Computed values

Task: estimate the r2SCAN result for CuV (P21/m, #11).
Answer: shear modulus 55 GPa

Q: What does HSE06+SOC give for barium ditelluride (BaTe2) (Pnma, #62)?
A: The undoped conductivity over relaxation time (a, 600 K) is 0.0048 ×10¹⁸ per Ω m s, the undoped conductivity over relaxation time (a, 900 K) is 0.085 ×10¹⁸ per Ω m s, the undoped conductivity over relaxation time (b, 600 K) is 0.016 ×10¹⁸ per Ω m s, the undoped conductivity over relaxation time (b, 900 K) is 0.30 ×10¹⁸ per Ω m s, the undoped conductivity over relaxation time (c, 600 K) is 0.0023 ×10¹⁸ per Ω m s and the undoped conductivity over relaxation time (c, 900 K) is 0.039 ×10¹⁸ per Ω m s.

Q: What does the RPA on the spins' coupling (on r2SCAN+U's orbitals) give for corundum-type vanadium trioxide (R-3c, #167)?
A: The lead of parallel spins by the RPA is -39 meV per magnetic atom.

Q: What does r2SCAN+rVV10 give for BiInSeS2 (P21/m)?
A: The electron density of states mass is 0.52 m_e, the effective density of conduction states at 300 K is 9.4e+18 per cm³, the distance to the next conduction band is 0.20 eV, the hole mass is 1.2 m_e, the hole density of states mass is 4.3 m_e and the effective density of valence states at 300 K is 2.2e+20 per cm³.

Q: What does r2SCAN+rVV10 give for RbCu2I3 (Pnma)?
A: The electron mass (along c) is 0.27 m_e, the electron mass (along a) is 0.29 m_e and the electron mass (along b) is 0.34 m_e.

Q: What does r2SCAN give for HfZrIr2Sb2 (Pm)?
A: The electron mass (at 15° from the normal to the ab plane) is 0.44 m_e, the electron mass (along b) is 0.46 m_e and the electron mass (at 15° from a) is 0.47 m_e.

Task: estimate the GW (G₀W₀@r2SCAN) result for Al2Mg3N4 (C2/c, #15).
Answer: theoretical band gap 4.78 eV

Q: What does r2SCAN+SOC give for Sc5CoAu4 (P4/mmm)?
A: The orbital moments (spins along c, Co) is 0.048 μB and the orbital moments (spins along a, Co) is 0.056 μB.

Task: estimate the r2SCAN result for ZrGeSb (P4/nmm) (-1% uniaxial strain along [001]).
Answer: lowest optical phonon at the zone centre (negative if imaginary) 96.98 cm⁻¹

Task: estimate the r2SCAN result for Ru4SrGe6 (I-42m, #121).
Answer: wavelength (dip in reflectance) 650 nm and reflectance (dip in reflectance) 41 %

Task: estimate the PBEsol result for RbAlPH (P63mc).
Answer: lowest optical phonon at the zone centre (negative if imaginary) 62.76 cm⁻¹

Task: estimate the r2SCAN+rVV10 result for amorphous Si0.53Zn0.38B0.09O1.575 (remark: a learned potential made the glass).
Answer: longitudinal speed of sound 5.06 km/s and transverse speed of sound 2.90 km/s

Task: estimate the r2SCAN with HSE06 band edges result for V on Cu's site in CuPdSbS3 (P212121) (remark: further charges may be stable).
Answer: transition level above valence band (+2/+1) 0.76 eV, transition level below conduction band (+2/+1) 0.58 eV, transition level above valence band (+1/0) 1.28 eV and transition level below conduction band (+1/0) 0.07 eV

Q: What does OFR2 give for SrMoO3 (Imma) (+1.5% uniaxial strain along [001]) (remark: doubtful)?
A: The density of states within about 0.2 eV of the Fermi level is 0.408 states/eV per atom.

Q: What does r2SCAN+rVV10 give for C8H16CuF6N4O4V (P2/c)?
A: The largest spin moment within a sphere is 0.78 μB.

Q: What does r2SCAN+rVV10 give for stannite CdAg2GeSe4 (I-42m, #121)?
A: The percent change of axes for 1 percent of volume (a) is 0.35 and the percent change of axes for 1 percent of volume (c) is 0.31.

Task: estimate the r2SCAN+rVV10 result for UGa2TlBr8 (P2/m, #10).
Answer: nearest neighbours (U–Br) 2.68 Å, nearest neighbours (Ga–Br) 2.73 Å and nearest neighbours (Tl–Br) 3.19 Å

Q: What does r2SCAN give for RuTa2B2 (P4/mbm, #127)?
A: The quadrupole coupling size (Ru) is 20.9 MHz, the highest NQR line (Ru) is 6.28 MHz, the field gradient Vzz (B) is -0.23 ×10²¹ V/m², the field gradient's asymmetry (B) is 0.77, the quadrupole coupling size (B) is 0.224 MHz and the highest NQR line (B) is 0.122 MHz.

Task: estimate the r2SCAN+U result for Ta2FeSr3O9 (C2/m, #12).
Answer: sizes of spin moments (with spin-orbit coupling, Fe) 3.46 μB

Q: What does PBEsol give for GaCuMg (P-62m, #189)?
A: The density of states within about 0.2 eV of the Fermi level is 0.334 states/eV per atom.

Q: What does r2SCAN+rVV10 give for Ca2S (R-3m, #166)?
A: The mean Bader basin volume (Ca) is 20.2 Å³ and the mean Bader basin volume (S) is 33.1 Å³.

Task: estimate the r2SCAN result for the (20-21) surface of In2Hf6N (P-3m1, #164).
Answer: surface energy 1.76 J/m2

Task: estimate the r2SCAN result for Be5Pd6Li (Immm, #71).
Answer: mean Bader basin volume (Li) 2.6 Å³, mean Bader basin volume (Pd) 19.9 Å³ and mean Bader basin volume (Be) 2.5 Å³

Q: What does r2SCAN give for BiMg2Se (R-3m, #166)?
A: The reflectance (450 nm) is 30 %, the reflectance (550 nm) is 44 %, the reflectance (633 nm) is 47 % and the reflectance (650 nm) is 47 %.